r²SCAN+rVV10 shifted to the HSE06 gap predicts that NaLuTe₂ (space group P3̄m1) has a calculated energy difference ΔE (absorption onset minus band gap) of 1.05 eV, a photon energy hν at the 10 per micron onset of direct absorption of 3.10 eV, a direct contribution to the absorption coefficient at 589 nm of 0.00 per μm and an ideal solar cell efficiency for a 0.5 μm thick absorber with direct absorption only of 3.2 %. r²SCAN+rVV10 shifted to the HSE06 gap gives RhSeF (space group P3m1) a calculated energy difference ΔE (absorption onset minus band gap) of 1.04 eV, a photon energy hν at the 10 per micron onset of direct absorption of 2.90 eV, a direct contribution to the absorption coefficient at 589 nm of 0.00 per μm and an ideal solar cell efficiency for a 0.5 μm thick absorber with direct absorption only of 4.1 %. r²SCAN+rVV10 shifted to the HSE06 gap predicts that In3AsSe2S (space group Pmn21) has a calculated energy difference ΔE (absorption onset minus band gap) of 0.43 eV, a photon energy hν at the 10 per micron onset of direct absorption of 2.81 eV, a direct contribution to the absorption coefficient at 589 nm of 5.2 per μm and an ideal solar cell efficiency for a 0.5 μm thick absorber with direct absorption only of 21.8 %. r²SCAN shifted to the HSE06 gap predicts that Mg₂MnSc₂S₆ (space group C2/m) has a calculated energy difference ΔE (absorption onset minus band gap) of 0.34 eV, a photon energy hν at the 10 per micron onset of direct absorption of 3.92 eV, a direct contribution to the absorption coefficient at 589 nm of 0.00 per μm and an ideal solar cell efficiency for a 0.5 μm thick absorber with direct absorption only of 8.5 %. r²SCAN shifted to the HSE06 gap predicts that Sc₂O₂Se (space group I4/mmm) has a calculated energy difference ΔE (absorption onset minus band gap) of 1.18 eV, a photon energy hν at the 10 per micron onset of direct absorption of 3.34 eV, a direct contribution to the absorption coefficient at 589 nm of 0.00 per μm and an ideal solar cell efficiency for a 0.5 μm thick absorber with direct absorption only of 2.0 %. r²SCAN shifted to the HSE06 gap gives LaZnPO (space group P4/nmm) a calculated energy difference ΔE (absorption onset minus band gap) of 1.22 eV, a photon energy hν at the 10 per micron onset of direct absorption of 3.32 eV, a direct contribution to the absorption coefficient at 589 nm of 0.077 per μm and an ideal solar cell efficiency for a 0.5 μm thick absorber with direct absorption only of 6.1 %. r²SCAN+U+rVV10 shifted to the HSE06 gap gives NaFe₂Cl₈ (space group C2/m) a calculated energy difference ΔE (absorption onset minus band gap) of 0.17 eV, a photon energy hν at the 10 per micron onset of direct absorption of 1.90 eV, a direct contribution to the absorption coefficient at 589 nm of 7.9 per μm and an ideal solar cell efficiency for a 0.5 μm thick absorber with direct absorption only of 24.2 %. r²SCAN+rVV10 shifted to the HSE06 gap gives Na3La2UTe6 (space group C2/m) a calculated energy difference ΔE (absorption onset minus band gap) of 0.06 eV, a photon energy hν at the 10 per micron onset of direct absorption of 3.33 eV, a direct contribution to the absorption coefficient at 589 nm of 7.2 per μm and an ideal solar cell efficiency for a 0.5 μm thick absorber with direct absorption only of 30.5 %. r²SCAN shifted to the HSE06 gap gives Li₂Tl₃NpS₆ (space group C2/m) a calculated energy difference ΔE (absorption onset minus band gap) of 0.19 eV, a photon energy hν at the 10 per micron onset of direct absorption of 2.28 eV, a direct contribution to the absorption coefficient at 589 nm of 5.3 per μm and an ideal solar cell efficiency for a 0.5 μm thick absorber with direct absorption only of 23.6 %. r²SCAN shifted to the HSE06 gap predicts that FeGeOSe (space group P2₁2₁2₁) has a calculated energy difference ΔE (absorption onset minus band gap) of 0.06 eV, a photon energy hν at the 10 per micron onset of direct absorption of 2.20 eV, a direct contribution to the absorption coefficient at 589 nm of 6.1 per μm and an ideal solar cell efficiency for a 0.5 μm thick absorber with direct absorption only of 26.0 %. r²SCAN shifted to the HSE06 gap predicts that CoPSe (space group Pca2₁) has a calculated energy difference ΔE (absorption onset minus band gap) of 0.45 eV, a photon energy hν at the 10 per micron onset of direct absorption of 2.29 eV, a direct contribution to the absorption coefficient at 589 nm of 0.00 per μm and an ideal solar cell efficiency for a 0.5 μm thick absorber with direct absorption only of 14.7 %. r²SCAN+U shifted to the HSE06 gap predicts that In₂UBr₆ (space group P2₁/c) has a calculated energy difference ΔE (absorption onset minus band gap) of 0.06 eV, a photon energy hν at the 10 per micron onset of direct absorption of 4.67 eV and a direct contribution to the absorption coefficient at 589 nm of 0.00 per μm.